DFT results

With r2SCAN+rVV10, we obtain for C16H16CdN6O8 [P-1, #2] a computed least direct gap slope with log volume of -0.98 eV and a hydrostatic bulk modulus of 20.6 GPa. With r2SCAN meta-GGA, we obtain for Cs2La2CeO6 [C2/m] a hole mass (at 19° from [10−1]) of 2.0 m_e, a hole mass (along b) of 4.2 m_e and a hole mass (at 11° from [101]) of 10 m_e. With r2SCAN meta-GGA, we obtain for Dy3Co11B4 [P6/mmm] an energy above hull of 36 meV/atom, a density of 9.28 g/cm³ and a net moment without 4f moments of 10.36 μB per formula unit. Calculations on NbCuZnIn [Pmmm] with r2SCAN meta-GGA yield an elastic constant (C44) of 94.8 GPa, an elastic constant (C55) of 75.9 GPa and an elastic constant (C66) of 89.7 GPa. With r2SCAN meta-GGA, we obtain for full-Heusler Fe2TaAl(110) [Fm-3m, #225] (without spin polarization) a work function of 4.64 eV. Calculations on Cr2Se3 (chromium sesquiselenide) [P-31c, #163] with r2SCAN meta-GGA yield a magnetic moment of 1.20 μB/atom. Calculations on Ta2Mo4C3N3 [Imm2] with r2SCAN meta-GGA yield a volume of 10.4 Å³/atom. With GGA-PBEsol, we obtain for NbMo4 [R-3m] (on the lattice of VMo4) a lowest optical phonon at the zone centre (negative if imaginary) of 221.7 cm⁻¹. With r2SCAN meta-GGA, we obtain for CrRh5Pd2 [I4/mmm] a unscreened plasma energy of free electrons of 6.29 eV, a least unscreened plasma energy over polarisations of 5.52 eV, a lowest plasmon of 8.93 eV, a plasmonic quality −ε1/ε2 at 633 nm of 0.73, a sunlight absorbed by an opaque piece of 22 % and a daylight through a 10 nm film of 12 %. With r2SCAN meta-GGA, we obtain for SrCoAuP [P4/nmm, #129] a log moment slope with log volume of 1.00 and a hydrostatic bulk modulus of 79.3 GPa. With r2SCAN meta-GGA, we obtain for CsKTeSe [P3m1] (on the lattice of CsRbTeSe) a computed band gap of 0.95 eV. With r2SCAN+rVV10 with HSE06 band edges, we obtain for substitutional Br on the Se site in zinc-blende magnesium selenide [F-43m, #216] a transition level above valence band (+1/0) of 3.60 eV and a transition level below conduction band (+1/0) of 0.07 eV.